{"compound": "B₂NP", "space_group": "P4̄m2, tetragonal", "system": "-0.5% uniaxial strain along [001]", "method": "LDA", "total energy per atom referenced to zero strain [meV per atom]": 0.310, "σ_uniaxial (tensile > 0) [GPa]": -2.341}
{"compound": "Mo₄SSeTe₆", "space_group": "P3m1, trigonal", "system": "+3% biaxial strain in the (10-10) plane", "method": "rev-vdW-DF2", "remark": "doubtful", "total energy per atom referenced to zero strain [meV per atom]": 11.02}
{"compound": "antifluorite dirubidium sulfide", "system": "+1.5% uniaxial strain along [001]", "method": "PET-MAD-S 1.6 (machine-learned potential)", "total energy per atom referenced to zero strain [meV per atom]": 0.681, "σ_uniaxial (tensile > 0) [GPa]": 0.382}
{"compound": "ScAuGe", "space_group": "P6₃mc, hexagonal", "system": "-1.5% biaxial strain in the (0001) plane", "method": "r²SCAN", "total energy per atom referenced to zero strain [meV per atom]": 7.335, "mean in-plane stress σ∥ (positive = tensile) [GPa]": -4.346}
{"compound": "WMo", "space_group": "Cmme, orthorhombic", "system": "-1.6% biaxial strain in the (001) plane", "method": "EAM (force field)", "total energy per atom referenced to zero strain [meV per atom]": 13.59, "mean in-plane stress σ∥ (positive = tensile) [GPa]": -8.861}
{"compound": "B₃N₂As", "space_group": "I4̄m2, tetragonal", "system": "-1% uniaxial strain along [100]", "method": "GGA-PBEsol", "total energy per atom referenced to zero strain [meV per atom]": 1.428, "σ_uniaxial (tensile > 0) [GPa]": -5.448}
{"compound": "Ba₂ZrPbO₆", "space_group": "P4/mmm, tetragonal", "system": "-1% uniaxial strain along [001]", "method": "GGA-PBEsol", "total energy per atom referenced to zero strain [meV per atom]": 1.147, "σ_uniaxial (tensile > 0) [GPa]": -2.516}
{"compound": "zinc-blende aluminium arsenide", "system": "-1% uniaxial strain along [111]", "method": "GFN1-xTB (tight binding)", "total energy per atom referenced to zero strain [meV per atom]": 0.660, "σ_uniaxial (tensile > 0) [GPa]": -0.971}
{"compound": "zirconium titanate (ZrTiO₄)", "space_group": "Cmmm, orthorhombic", "system": "+3% uniaxial strain along [001], other dimensions held", "method": "GGA-PBEsol", "total energy per atom referenced to zero strain [meV per atom]": 13.59, "σ_uniaxial (tensile > 0) [GPa]": 12.68}
{"compound": "GaAlN₂", "space_group": "P4/mmm, tetragonal", "system": "-3% uniaxial strain along [001]", "method": "GGA-PBEsol", "total energy per atom referenced to zero strain [meV per atom]": 8.193, "σ_uniaxial (tensile > 0) [GPa]": -10.17}
{"compound": "AlBN₂", "space_group": "R3m, rhombohedral", "system": "+1% uniaxial strain along [0001]", "method": "r²SCAN", "total energy per atom referenced to zero strain [meV per atom]": 1.641, "σ_uniaxial (tensile > 0) [GPa]": 6.620}
{"compound": "α-GeTe", "space_group": "R3m", "system": "-3% biaxial strain in the (0001) plane, other dimensions held", "method": "r²SCAN", "total energy per atom referenced to zero strain [meV per atom]": 19.77, "mean in-plane stress σ∥ (positive = tensile) [GPa]": -3.963}
{"compound": "WMo3S8", "space_group": "Pmm2", "system": "-1% biaxial strain in the (010) plane", "method": "MACE-MPA-0+D3(BJ) (machine-learned potential)", "total energy per atom referenced to zero strain [meV per atom]": 4.101, "mean in-plane stress σ∥ (positive = tensile) [GPa]": -3.776}
{"compound": "magnesium aluminium oxide spinel", "system": "-3% uniaxial strain along [001]", "method": "rigid-ion Morse (force field)", "total energy per atom referenced to zero strain [meV per atom]": 3.050, "σ_uniaxial (tensile > 0) [GPa]": -3.304}
{"compound": "B₂NAs", "space_group": "P4̄m2, tetragonal", "system": "+2% biaxial strain in the (001) plane, other dimensions held", "method": "PET-OMat-S (machine-learned potential)", "total energy per atom referenced to zero strain [meV per atom]": 11.50, "mean in-plane stress σ∥ (positive = tensile) [GPa]": 9.096}
{"compound": "rutile SnO2", "space_group": "P42/mnm", "system": "+1% uniaxial strain along [001], other dimensions held", "method": "GGA-PBEsol", "total energy per atom referenced to zero strain [meV per atom]": 1.323, "σ_uniaxial (tensile > 0) [GPa]": 3.892}